Computed values

KBaScMoO6 [P4/nmm, #129] by DFT-r2SCAN → volume of the conventional unit cell 265.8 Å³, number of formula units Z 2, volume per atom 13.29 Å³
Mn2TiGa [Fm-3m, #225] by DFT-r2SCAN → volume of the conventional unit cell 227.8 Å³, number of atoms in the cell 16, volume per atom 14.24 Å³
ZnPd2In [P4/mmm, #123] by SevenNet-0 (machine-learned potential) → volume of the conventional unit cell 65.24 Å³, number of formula units Z 1
tetradymite-type Sb2SeTe2 by rev-vdW-DF2 → volume of the conventional unit cell (hexagonal axes) 475.4 Å³, number of formula units Z 3
MnTiO3 [Imma, #74] by rigid-ion Morse (force field) (remark: not the ground state) → volume of the conventional unit cell (20 atoms) 214.3 Å³
ZrGeSi4N8 [Pm, #6] by DFT-PBEsol → volume of the conventional unit cell 166.6 Å³, number of atoms in the cell 14
BeZnHgTe3 [Cc, #9] by DFT-HSE06 → volume of the conventional unit cell (24 atoms) 679.0 Å³
wurtzite BeSe by revTPSS → volume of the conventional unit cell 69.00 Å³, number of formula units Z 2